Task: estimate the r²SCAN result for Ca2PdCuAl4 in Amm2, no. 38.
Answer: volume of the unit cell (Z = 2) 312.7 Å³

Task: estimate the r²SCAN result for DyIr3Be2 in P6/mmm, no. 191.
Answer: volume of the unit cell 85.98 Å³ and number of formula units Z 1

Task: estimate the r²SCAN result for VCoPt2 in I4/mmm, no. 139.
Answer: volume of the unit cell 109.8 Å³ and number of formula units Z 2

Q: What does PBE+D3(BJ) give for Au in Fm-3m?
A: The volume of the unit cell (4 atoms) is 68.87 Å³.